DFT results

crystal  symmetry  method  result
arsenic (As)  No. 194  r²SCAN+D4  unit cell volume (4 atoms) 119.9 Å³; volume per atom 29.97 Å³
Rh$_2$SrH$_7$  No. 65  DFT (r2SCAN)  cell volume 176.4 Å³; number of atoms in the cell 20; volume per atom 8.820 Å³
MgLa2MnO6  R-3  DFT (PBEsol)  volume of the unit cell (hexagonal axes, Z = 3) 343.4 Å³
InNbO4  F-43m  DFT (r2SCAN)  unit cell volume (Z = 4) 707.2 Å³
ordered Mg$_{0.5}$Cd$_{0.5}$PtIn  No. 115  vdW-DF-cx  unit cell volume (6 atoms) 129.4 Å³
HfLa$_2$SrO$_6$  No. 148  SevenNet-l3i5 (machine-learned potential)  cell volume (hexagonal axes) 488.0 Å³; number of formula units Z 3
VRhSb  F-43m  DFT (LDA)  cell volume V (12 atoms) 211.5 Å³; volume per atom 17.63 Å³
cubic tantalum carbide  -  DFT (r2SCAN)  cell volume 88.85 Å³; number of atoms in the cell 8
Ni$_3$Co$_3$FeMn  No. 12  DFT (PBEsol)  unit cell volume 169.3 Å³; number of atoms in the cell 16; volume per atom 10.58 Å³
Cs$_2$Rb$_2$PCl  No. 166  PBE+D3(BJ)  volume of the conventional unit cell (hexagonal axes, 18 atoms) 817.5 Å³; volume per atom 45.42 Å³
PdPtSi  No. 216  DFT (LDA)  conventional cell volume (Z = 4) 178.0 Å³
chalcopyrite InAuTe$_2$  -  r²SCAN+rVV10  unit-cell volume 524.6 Å³; number of atoms in the cell 16